| Formula | Space group | Functional | Result |
|---|---|---|---|
| PtSnSr | P2$_1$3, #198 | PET-OMat-S (machine-learned potential) | cell volume 350.1 Å³; number of formula units Z 4 |
| ordered ZrSe$_{1.5}$Te$_{0.5}$ | P-6m2, #187 | r²SCAN+rVV10 | cell volume 323.1 Å³; number of atoms in the cell 12 |
| MoO$_4$Sr | I4$_1$/amd, #141 | hybrid DFT (HSE06) | cell volume 405.7 Å³; number of formula units Z 4 |
| AuPt | P4/mmm, #123 | SCAN | cell volume (Z = 1) 31.78 Å³ |
| As$_2$K$_4$Zn | C222$_1$, #20 | DFT (PBEsol) | cell volume (Z = 4) 913.1 Å³ |
| Ni$_2$Si$_3$V | Ibam, #72 | DFT (PBEsol) | cell volume 316.7 Å³; number of atoms in the cell 24 |
| AlO | Immm, #71 | MACE-MPA-0 (machine-learned potential) | cell volume (8 atoms) 100.4 Å³ |
| LaMnGa | Amm2 | DFT (PBE) | cell volume 679.8 Å³; number of atoms in the cell 30 |
| GaPTe$_2$ | R-3m, #166 | PET-OMat-S (machine-learned potential) | cell volume (hexagonal axes, 12 atoms) 296.6 Å³ |
| In4As3Sb | P-43m | GFN1-xTB (tight binding) | cell volume 237.9 Å³; number of atoms in the cell 8; volume per atom 29.73 Å³ |
| orthorhombic perovskite KNbO$_3$ | - | CHGNet 0.3.0 (machine-learned potential) | cell volume 137.1 Å³; number of formula units Z 2 |
| HgPb$_4$S$_5$ | R-3m, #166 | hybrid DFT (HSE06) | cell volume (hexagonal axes) 759.2 Å³; number of atoms in the cell 30 |
| AlAuCSc$_2$ | P4/mmm, #123 | DFT (r2SCAN) | cell volume 80.50 Å³; number of formula units Z 1; volume per atom 16.10 Å³ |
| FrGaO2 | I-42d | hybrid DFT (HSE06) | cell volume (16 atoms) 296.4 Å³; volume per atom 18.53 Å³ |
| AcKTe$_2$ | R-3m, #166 | r²SCAN+rVV10 | cell volume (hexagonal axes, 12 atoms) 488.8 Å³ |
| InNiPt$_2$ | Cmcm, #63 | DFT (r2SCAN) | cell volume 245.0 Å³; number of atoms in the cell 16 |
| C$_2$Hf$_3$N | Immm, #71 | DFT (r2SCAN) | cell volume (12 atoms) 146.3 Å³; volume per atom 12.19 Å³ |
| BaGe$_4$Ir$_4$Th | P4/mmm, #123 | DFT (r2SCAN) | cell volume (10 atoms) 195.5 Å³ |
| B$_8$Cr$_2$ScY | P2/m, #10 | DFT (r2SCAN) | cell volume (Z = 2) 226.1 Å³ |
| Al$_5$Cu$_2$Ta | I4/mmm, #139 | hybrid DFT (HSE06) | cell volume 233.6 Å³; number of formula units Z 2 |
| CoNi | Pnma, #62 | DFT (PBEsol) | cell volume (8 atoms) 83.23 Å³; volume per atom 10.40 Å³ |
| BaLaNO | R3m | DFT (PBEsol) | cell volume (hexagonal axes) 232.3 Å³; number of atoms in the cell 12 |
| Al$_2$CoNi | P4/mmm, #123 | DFT (PBE) | cell volume 47.80 Å³; number of atoms in the cell 4 |
| TaV$_2$ Laves phase | Fd-3m, #227 | rMS-RPBEl | cell volume 358.6 Å³; number of formula units Z 8 |